We ran r²SCAN+rVV10 on the cesium dysprosium telluride CsDyTe4 (P4/nbm, #125) and found that its E_form is -1.13 eV atom⁻¹.

We ran r²SCAN on V4SiTe4S4 (F-43m, #216) and found that its E_form is -0.78 eV atom⁻¹.

We ran r²SCAN on Ta2IrPd (P4/mmm) and found that its E_form is -0.48 eV atom⁻¹.

We ran r²SCAN on a random alloy of Co1.5Ni0.5MnSn (Fm-3m) and found that its E_form is -0.19 eV atom⁻¹.